At the HSE06 level, a complex of B at the Be position and B at the Be position in bromellite (BeO) shows a metastable (+1/+2) thermodynamic transition level above the valence band edge of 6.81 eV, a metastable (+1/+2) thermodynamic transition level below the conduction band edge of 2.76 eV, a metastable (0/+1) thermodynamic transition level above the valence band edge of 5.32 eV, a metastable (0/+1) thermodynamic transition level below the conduction band edge of 4.26 eV, a metastable (-3/-2) thermodynamic transition level above the valence band edge of 8.05 eV and a metastable (-3/-2) thermodynamic transition level below the conduction band edge of 1.53 eV.